DFT results

Au3Ag2In2Bi3 intermetallic in #12 by PBEsol → unit cell volume (20 atoms) 473.2 Å³
Sc2Tl2SSe3 in #156 by PBEsol → volume of the conventional unit cell 193.5 Å³, number of formula units Z 1, volume per atom 24.19 Å³
Rb2CsNbO4 in Fmm2 by PBEsol → volume of the conventional unit cell 781.2 Å³, number of formula units Z 4
Ge2O3 in R-3 by rVV10 → unit cell volume (hexagonal axes, Z = 6) 414.4 Å³
indium bismuth arsenide In2BiAs in #115 by HSE06 → volume of the unit cell (Z = 1) 132.7 Å³
Cd2InSbO6 in R3 by PBEsol → conventional cell volume (hexagonal axes) 378.0 Å³, number of formula units Z 3
Gd(CN2)Cl in #11 by r2SCAN → unit cell volume (Z = 2) 146.0 Å³
antiperovskite K3AuO by SevenNet-0 (machine-learned potential) → cell volume V (Z = 1) 151.1 Å³
RaSb2O6 in #162 by HSE06 → unit-cell volume 147.4 Å³, number of formula units Z 1, volume per atom 16.38 Å³
Ag8Cd4MnSn3Se12S4 in #8 by r2SCANh → unit-cell volume 1701 Å³, number of atoms in the cell 64
chromium nitride Cr6N in #162 by PET-MAD-S 1.6 (machine-learned potential) → unit cell volume (7 atoms) 74.85 Å³, volume per atom 10.69 Å³
lanthanum vanadium rhenium silicide LaVRe2Si in #12 by PBE → cell volume (Z = 4) 384.0 Å³
Cd2SiO4 in #122 by MACE-MPA-0 (machine-learned potential) → unit-cell volume 401.5 Å³, number of atoms in the cell 28
Pd2S3 in Pmmn by rev-vdW-DF2 → cell volume (Z = 2) 213.1 Å³, volume per atom 21.31 Å³
platinum aluminum oxide Pt3AlO6 in #11 by r2SCAN → unit cell volume 236.2 Å³, number of formula units Z 2, volume per atom 11.81 Å³
chromium titanium hafnium nitride CrTiHfN3 in #44 by PET-OMat-S (machine-learned potential) → cell volume V 122.0 Å³, number of formula units Z 2
ruthenium boride RuB4 in #58 by PET-OMAD-S (machine-learned potential) → cell volume (Z = 2) 80.97 Å³
bismuth scandium telluride BiScTe3 in #160 by r2SCAN → unit cell volume (hexagonal axes) 501.0 Å³, number of atoms in the cell 15
lead mercury oxide PbHgO2 in #166 by r2SCAN → volume of the conventional unit cell (hexagonal axes) 248.3 Å³, number of atoms in the cell 12, volume per atom 20.69 Å³
FrH2Cl in #59 by r2SCAN+rVV10 → unit-cell volume (Z = 2) 196.6 Å³, volume per atom 24.58 Å³
lutetium oxide Lu4O in #221 by MACE-MPA-0 (machine-learned potential) → cell volume V (5 atoms) 113.8 Å³, volume per atom 22.76 Å³
Fe2Ir4Pt3 in C2/m by PBEsol (remark: not the ground state) → volume of the conventional unit cell (Z = 2) 249.2 Å³
LiPdAl2 intermetallic in #225 by HSE06 → unit cell volume (Z = 4) 222.6 Å³, volume per atom 13.92 Å³
Mg7Zn3Ni5O15 in Imm2 by HSE06 → volume of the conventional unit cell 556.8 Å³, number of formula units Z 2
U2WC3 in P-3m1 by r2SCAN → unit cell volume 78.48 Å³, number of formula units Z 1, volume per atom 13.08 Å³
Be2Si2AsP3 in C2 by HSE06 → cell volume V 273.8 Å³, number of formula units Z 2, volume per atom 17.11 Å³
yttrium gold germanide YAu2Ge2 in #139 by TM → cell volume (Z = 2) 192.9 Å³
Si5Ge2CSn2 in Cm by r2SCAN → volume of the conventional unit cell (Z = 2) 413.5 Å³
SrCrS2 in P4/nmm by r2SCAN → volume of the conventional unit cell (8 atoms) 183.2 Å³, volume per atom 22.90 Å³
m-Li2ZrO3 by PBE → volume of the conventional unit cell 248.7 Å³, number of formula units Z 4, volume per atom 10.36 Å³
SrNiGeZn2 in #63 by LDA → unit-cell volume 351.0 Å³, number of formula units Z 4, volume per atom 17.55 Å³
La3Rh2Pd2Ge4 in Immm by r2SCAN → volume of the unit cell (Z = 2) 461.3 Å³